First-principles data

| Compound | Symmetry | System | Theory | Remark | Result |
|---|---|---|---|---|---|
| ZnInGaO4 | #160 | Sb_Zn | r2SCAN with HSE06 band edges | further charges may be stable | luminescence band width at 300 K for capture of a hole by the defect with charge +1 0.56 eV |
| beta-Si3N4 | #176 | B_N, Wyckoff position 2c at (1/3, 2/3, 0.25) | r2SCAN with HSE06 band edges | - | luminescence band width at 300 K for capture of a hole by the defect with charge -1 0.67 eV |
| Sr3ZnPtO6 | #167 | V_O | r2SCAN with HSE06 band edges | further charges may be stable | PL band width W(300 K) for electron capture by the +1 state 0.59 eV |
| ZnAl2Se4 | I-4 | Li on Zn's site | r2SCAN with HSE06 band edges | further charges may be stable | PL band width W(300 K) for electron capture by the 0 state 0.43 eV |
| K2GeSe3 | #2 | N_Se, 2i site at (0.28, 0.96, 0.47) | r2SCAN+rVV10 with HSE06 band edges | - | PL band width W(300 K) for electron capture by the 0 state 0.46 eV |
| Hf2ON2 | #1 | C_N, Wyck. 1a, frac. coords. 0.5 0.26 0.03 | r2SCAN with HSE06 band edges | further charges may be stable | PL band width W(300 K) for electron capture by the 0 state 0.53 eV |
| Hf3ZrO8 | #2 | Nb_Zr | r2SCAN with HSE06 band edges | - | luminescence band width at 300 K for capture of a hole by the defect with charge 0 0.60 eV |
| TeO2 | #43 | Sn_Te | r2SCAN with HSE06 band edges | further charges may be stable | luminescence band width at 300 K for capture of a hole by the defect with charge -1 0.67 eV |